First-principles data

n = 3 Ruddlesden–Popper Sr4Ti3O10; MACE-MPA-0 (machine-learned potential); conventional cell volume (Z = 2): 441.5 Å³
Nb2Ir3 [Immm]; MACE-MPA-0 (machine-learned potential); conventional cell volume: 158.7 Å³; number of formula units Z: 2
ZrGeC2 [P3m1]; SCAN+rVV10; conventional cell volume (4 atoms): 57.04 Å³
tantalum tungsten carbide TaWC [P3m1, no. 156]; PBEsol; conventional cell volume (Z = 1): 38.84 Å³
CdGa6GeAs8 [F-43m]; LDA; conventional cell volume: 1454 Å³; number of atoms in the cell: 64; volume per atom: 22.72 Å³
zirconium cobalt aluminum boride Zr3CoAl2B [Fd-3m, no. 227]; PBE; conventional cell volume: 1855 Å³; number of atoms in the cell: 112; volume per atom: 16.56 Å³
cadmium chloride CdCl2 [R-3m, no. 166]; PET-MAD-S 1.6+D3(BJ) (machine-learned potential); conventional cell volume (hexagonal axes): 222.3 Å³; number of atoms in the cell: 9; volume per atom: 24.70 Å³
Sc6Zn4CdSi [Cmmm]; PET-MAD-S 1.6 (machine-learned potential); conventional cell volume (Z = 2): 453.9 Å³
Nb-W compound Nb3W [Fm-3m, no. 225]; PET-MAD-S 1.6 (machine-learned potential); conventional cell volume (Z = 4): 280.9 Å³; volume per atom: 17.56 Å³
ordered Si0.4Ge0.6 [R3m, no. 160]; r2SCAN; conventional cell volume (hexagonal axes, 30 atoms): 647.9 Å³
Li3Pd2H3 [P63/mmc]; r2SCAN; conventional cell volume: 174.7 Å³; number of formula units Z: 2
GdAgZrO4 [Pbcm]; PBE+U; conventional cell volume (Z = 4): 435.1 Å³